Ca₂HgUS₆ [R3] was studied in r²SCAN+rVV10, where its electron DOS mass m_de equals 39 m_0, its effective density of states in the conduction band at room temperature equals 6.2e+21 per cm³, its energy separation to the next conduction band equals 0.24 eV, its effective hole mass equals 2.4 m_0, its density of states effective mass of holes equals 3.3 m_0 and its hole effective density of states (Nv) at room temperature equals 1.5e+20 per cm³. CaMo(PO₄)₂ [C2/m] was studied in r²SCAN+U, where its electron DOS mass m_de equals 15 m_0, its effective density of states in the conduction band at room temperature equals 1.4e+21 per cm³, its CB1–CB2 separation within the CBM spin channel equals 1.19 eV, its effective hole mass equals 6.8 m_0, its density of states effective mass of holes equals 5.3 m_0 and its hole effective density of states (Nv) at room temperature equals 3e+20 per cm³. Within r²SCAN+rVV10, C₂₂H₂₈Br₂N₄O₂PtS₂ [P-1] is found to have an electron DOS mass m_de of 4.9 m_0, an effective density of states in the conduction band at room temperature of 2.7e+20 per cm³, an energy separation to the next conduction band of 0.13 eV, an effective hole mass of 7.7 m_0, a density of states effective mass of holes of 11 m_0 and a hole effective density of states (Nv) at room temperature of 9e+20 per cm³. C₁₄H₁₇NO [P-1] was studied in r²SCAN+rVV10, where its electron DOS mass m_de equals 6.8 m_0, its effective density of states in the conduction band at room temperature equals 4.4e+20 per cm³, its energy separation to the next conduction band equals 0.12 eV, its effective hole mass equals 7.9 m_0, its density of states effective mass of holes equals 6.3 m_0 and its hole effective density of states (Nv) at room temperature equals 4e+20 per cm³. Within r2SCAN, Ba₂Re₆S₁₁ [R-3c] is found to have an electron DOS mass m_de of 9.6 m_0, an effective density of states in the conduction band at room temperature of 7.5e+20 per cm³, an energy separation to the next conduction band of 0.00 eV, an effective hole mass of 1.5 m_0, a density of states effective mass of holes of 2.4 m_0 and a hole effective density of states (Nv) at room temperature of 9.3e+19 per cm³. Within r²SCAN+rVV10, C₈H₁₄B₂F₈N₂ [P2₁/c] is found to have an electron DOS mass m_de of 8.6 m_0, an effective density of states in the conduction band at room temperature of 6.4e+20 per cm³, an energy separation to the next conduction band of 0.00 eV, an effective hole mass of 33 m_0, a density of states effective mass of holes of 13 m_0 and a hole effective density of states (Nv) at room temperature of 1.2e+21 per cm³. CsBr4Cl [I41/amd] was studied in r²SCAN+rVV10, where its electron DOS mass m_de equals 6.3 m_0, its effective density of states in the conduction band at room temperature equals 4e+20 per cm³, its energy separation to the next conduction band equals 0.00 eV, its effective hole mass equals 0.38 m_0, its density of states effective mass of holes equals 5.1 m_0 and its hole effective density of states (Nv) at room temperature equals 2.9e+20 per cm³. CdSeO4·H2O [P21/c] was studied in r2SCAN, where its electron DOS mass m_de equals 0.44 m_0, its effective density of states in the conduction band at room temperature equals 7.2e+18 per cm³, its energy separation to the next conduction band equals 2.06 eV, its effective hole mass equals 3.3 m_0, its density of states effective mass of holes equals 3.4 m_0 and its hole effective density of states (Nv) at room temperature equals 1.5e+20 per cm³. Within r2SCAN, Li2Ti6O13 [C2/m] is found to have an electron DOS mass m_de of 18 m_0, an effective density of states in the conduction band at room temperature of 1.9e+21 per cm³, an energy separation to the next conduction band of 0.04 eV, an effective hole mass of 11 m_0, a density of states effective mass of holes of 16 m_0 and a hole effective density of states (Nv) at room temperature of 1.6e+21 per cm³. La₈GaAl₇O₂₄ [Pm-3m] was studied in r2SCAN, where its electron DOS mass m_de equals 0.92 m_0, its effective density of states in the conduction band at room temperature equals 2.2e+19 per cm³, its energy separation to the next conduction band equals 0.00 eV, its effective hole mass equals 1.6 m_0, its density of states effective mass of holes equals 7.0 m_0 and its hole effective density of states (Nv) at room temperature equals 4.7e+20 per cm³. Within r2SCAN, Sr3H5Cl [Cmcm] is found to have an electron DOS mass m_de of 1.6 m_0, an effective density of states in the conduction band at room temperature of 5.2e+19 per cm³, an energy separation to the next conduction band of 0.31 eV, an effective hole mass of 0.79 m_0, a density of states effective mass of holes of 1.4 m_0 and a hole effective density of states (Nv) at room temperature of 4.2e+19 per cm³. C₁₀H₂₁NO₃ [P2₁] was studied in r²SCAN+rVV10, where its electron DOS mass m_de equals 2.1 m_0, its effective density of states in the conduction band at room temperature equals 7.5e+19 per cm³, its energy separation to the next conduction band equals 0.48 eV, its density of states effective mass of holes equals 21 m_0, its hole effective density of states (Nv) at room temperature equals 2.4e+21 per cm³ and its ΔE(VB1–VB2) equals 0.00 eV. RbNa2PuBr6 [R3] was studied in r²SCAN+rVV10, where its electron DOS mass m_de equals 22 m_0, its effective density of states in the conduction band at room temperature equals 2.6e+21 per cm³, its CB1–CB2 separation within the CBM spin channel equals 0.01 eV, its spin splitting between the conduction band edges equals 1.68 eV, its density of states effective mass of holes equals 22 m_0 and its hole effective density of states (Nv) at room temperature equals 2.5e+21 per cm³. Within r2SCAN, KNa2LiRh2O6 [C2/m] is found to have an electron DOS mass m_de of 4.7 m_0, an effective density of states in the conduction band at room temperature of 2.5e+20 per cm³, a CB1–CB2 separation within the CBM spin channel of 0.00 eV, an effective hole mass of 2.9 m_0, a density of states effective mass of holes of 2.7 m_0 and a hole effective density of states (Nv) at room temperature of 1.1e+20 per cm³. Na₄SnSi₂Se₆ [C2] was studied in r2SCAN, where its electron DOS mass m_de equals 1.3 m_0, its effective density of states in the conduction band at room temperature equals 3.5e+19 per cm³, its energy separation to the next conduction band equals 0.49 eV, its effective hole mass equals 1.2 m_0, its density of states effective mass of holes equals 3.0 m_0 and its hole effective density of states (Nv) at room temperature equals 1.3e+20 per cm³. Within r²SCAN+U, PbNiCo₃O₈ [C2/m] is found to have an electron DOS mass m_de of 0.66 m_0, an effective density of states in the conduction band at room temperature of 1.4e+19 per cm³, a CB1–CB2 separation within the CBM spin channel of 0.34 eV, an effective hole mass of 1.1 m_0, a density of states effective mass of holes of 2.3 m_0 and a hole effective density of states (Nv) at room temperature of 9e+19 per cm³. Fr₂TlSbI₆ [Fm-3m] was studied in r²SCAN+rVV10, where its electron DOS mass m_de equals 0.83 m_0, its effective density of states in the conduction band at room temperature equals 1.9e+19 per cm³, its energy separation to the next conduction band equals 0.00 eV, its effective hole mass equals 0.089 m_0, its density of states effective mass of holes equals 0.081 m_0 and its hole effective density of states (Nv) at room temperature equals 5.8e+17 per cm³. ScPO₄ [Cmcm] was studied in r2SCAN, where its electron DOS mass m_de equals 1.5 m_0, its effective density of states in the conduction band at room temperature equals 4.5e+19 per cm³, its energy separation to the next conduction band equals 0.84 eV, its effective hole mass equals 2.1 m_0, its density of states effective mass of holes equals 5.6 m_0 and its hole effective density of states (Nv) at room temperature equals 3.4e+20 per cm³. Within r2SCAN, Ba3CuTi2O8 [C2/m] is found to have an electron DOS mass m_de of 20 m_0, an effective density of states in the conduction band at room temperature of 2.2e+21 per cm³, a CB1–CB2 separation within the CBM spin channel of 2.88 eV, a spin splitting between the conduction band edges of 2.85 eV, a density of states effective mass of holes of 20 m_0 and a hole effective density of states (Nv) at room temperature of 2.3e+21 per cm³. TlPt₂S₃ [R-3m] was studied in r²SCAN+rVV10, where its electron DOS mass m_de equals 1.2 m_0, its effective density of states in the conduction band at room temperature equals 3.1e+19 per cm³, its energy separation to the next conduction band equals 0.14 eV, its effective hole mass equals 0.77 m_0, its density of states effective mass of holes equals 1.6 m_0 and its hole effective density of states (Nv) at room temperature equals 5.2e+19 per cm³. RbTiI₃ [C2/m] was studied in r²SCAN+U+rVV10, where its electron DOS mass m_de equals 13 m_0, its effective density of states in the conduction band at room temperature equals 1.1e+21 per cm³, its CB1–CB2 separation within the CBM spin channel equals 0.02 eV, its effective hole mass equals 6.3 m_0, its density of states effective mass of holes equals 4.9 m_0 and its hole effective density of states (Nv) at room temperature equals 2.7e+20 per cm³. Within r²SCAN+U, KUWO₆ [Imma] is found to have an electron DOS mass m_de of 2.2 m_0, an effective density of states in the conduction band at room temperature of 8.4e+19 per cm³, a CB1–CB2 separation within the CBM spin channel of 0.00 eV, a density of states effective mass of holes of 37 m_0, a hole effective density of states (Nv) at room temperature of 5.8e+21 per cm³ and a separation of the two highest valence bands in the VBM spin channel of 0.00 eV. Within r²SCAN+rVV10, HgAl₂Po₄ [I-4] is found to have an electron DOS mass m_de of 0.074 m_0, an effective density of states in the conduction band at room temperature of 5e+17 per cm³, an energy separation to the next conduction band of 1.32 eV, an effective hole mass of 0.45 m_0, a density of states effective mass of holes of 0.98 m_0 and a hole effective density of states (Nv) at room temperature of 2.4e+19 per cm³. Within r2SCAN, Ag₃(SeO₄)F [P-43m] is found to have an electron DOS mass m_de of 0.35 m_0, an effective density of states in the conduction band at room temperature of 5.1e+18 per cm³, an energy separation to the next conduction band of 4.63 eV, an effective hole mass of 2.0 m_0, a density of states effective mass of holes of 3.8 m_0 and a hole effective density of states (Nv) at room temperature of 1.8e+20 per cm³. Within r2SCAN, K3Y3TcO8 [R-3m] is found to have an electron DOS mass m_de of 5.3 m_0, an effective density of states in the conduction band at room temperature of 3e+20 per cm³, a CB1–CB2 separation within the CBM spin channel of 0.10 eV, an effective hole mass of 3.1 m_0, a density of states effective mass of holes of 4.2 m_0 and a hole effective density of states (Nv) at room temperature of 2.1e+20 per cm³. Na-ordered P2-NaCo₂O₄ was studied in r²SCAN+U, where its electron DOS mass m_de equals 2.8 m_0, its effective density of states in the conduction band at room temperature equals 1.2e+20 per cm³, its CB1–CB2 separation within the CBM spin channel equals 0.00 eV, its effective hole mass equals 2.9 m_0, its density of states effective mass of holes equals 2.9 m_0 and its hole effective density of states (Nv) at room temperature equals 1.2e+20 per cm³. Bi₁₂MnO₂₀ [C2] was studied in r²SCAN+U, where its electron DOS mass m_de equals 4.9 m_0, its effective density of states in the conduction band at room temperature equals 2.7e+20 per cm³, its CB1–CB2 separation within the CBM spin channel equals 0.17 eV, its spin splitting between the conduction band edges equals 0.62 eV, its effective hole mass equals 22 m_0 and its density of states effective mass of holes equals 6.2 m_0. Li₂Be₂S₃ [C2/c] was studied in r2SCAN, where its electron DOS mass m_de equals 1.4 m_0, its effective density of states in the conduction band at room temperature equals 4.2e+19 per cm³, its energy separation to the next conduction band equals 0.24 eV, its effective hole mass equals 0.94 m_0, its density of states effective mass of holes equals 1.2 m_0 and its hole effective density of states (Nv) at room temperature equals 3.4e+19 per cm³. Within r2SCAN, NaAsO₃NH₃ [P6₃] is found to have an electron DOS mass m_de of 0.49 m_0, an effective density of states in the conduction band at room temperature of 8.7e+18 per cm³, an energy separation to the next conduction band of 1.66 eV, an effective hole mass of 22 m_0, a density of states effective mass of holes of 29 m_0 and a hole effective density of states (Nv) at room temperature of 4e+21 per cm³. K₄As₂O₅ [Cm] was studied in r2SCAN, where its electron DOS mass m_de equals 2.7 m_0, its effective density of states in the conduction band at room temperature equals 1.1e+20 per cm³, its energy separation to the next conduction band equals 0.39 eV, its effective hole mass equals 6.1 m_0, its density of states effective mass of holes equals 4.8 m_0 and its hole effective density of states (Nv) at room temperature equals 2.6e+20 per cm³. Sr₂GeTe₂S₂ [P2₁/m] was studied in r²SCAN+rVV10, where its electron DOS mass m_de equals 0.55 m_0, its effective density of states in the conduction band at room temperature equals 1e+19 per cm³, its energy separation to the next conduction band equals 0.34 eV, its effective hole mass equals 0.54 m_0, its density of states effective mass of holes equals 0.60 m_0 and its hole effective density of states (Nv) at room temperature equals 1.2e+19 per cm³. Within r²SCAN+rVV10, Ta2Se3S6 [P-1] is found to have an electron DOS mass m_de of 1.8 m_0, an effective density of states in the conduction band at room temperature of 6e+19 per cm³, an energy separation to the next conduction band of 0.03 eV, an effective hole mass of 1.6 m_0, a density of states effective mass of holes of 2.9 m_0 and a hole effective density of states (Nv) at room temperature of 1.2e+20 per cm³.